First-principles data

DFT (PBEsol) gives delafossite AgAlO2 (space group R-3m) a CBM effective mass of 0.50 mₑ.
r²SCAN+U gives Sr2MnPdO6 (space group R-3m) a CBM effective mass of 3.40 mₑ.
r²SCAN+rVV10 predicts that Li2PbOsCl8 (space group P-1) has a CBM effective mass of 11.00 mₑ.
WC gives MgLaAuP2 (space group P3m1) a CBM effective mass of 0.43 mₑ.
r2SCAN meta-GGA predicts that La3CuAl2O9 (space group P-3m1) has a CBM effective mass of 2.20 mₑ.
r²SCAN+U predicts that FeSb4O12 (space group P1) has a CBM effective mass of 32.00 mₑ.
HSE06 hybrid DFT predicts that Pb2Mg2SSe3 (space group P3m1) has a CBM effective mass of 0.45 mₑ.
r²SCAN+rVV10 gives PuPS4 (space group P-1) a CBM effective mass of 8.10 mₑ.
HSE06+D3 gives CdI2-type SiS2 (8 GPa) a CBM effective mass of 0.33 mₑ.
MVS gives Mg7HgO8 (space group Pmmm) a CBM effective mass of 0.41 mₑ.
r2SCAN meta-GGA predicts that RbAlO2 (space group I-42d) has a CBM effective mass of 0.39 mₑ.
r2SCAN meta-GGA gives stannite Cu2ZnSiS4 (space group I-42m) a CBM effective mass of 0.26 mₑ.
r2SCAN meta-GGA gives RaZnH4 (space group Pnma) a CBM effective mass of 1.30 mₑ.
mBEEF gives Mg4Sn3GeAs8 (space group P1) (+2% uniaxial strain along [001]) a CBM effective mass of 0.11 mₑ.
r²SCAN+U predicts that NaAc2WO6 (space group R-3) has a CBM effective mass of 3.30 mₑ.
r2SCAN meta-GGA gives Ag3GaS3 (space group P21/c) a CBM effective mass of 0.19 mₑ.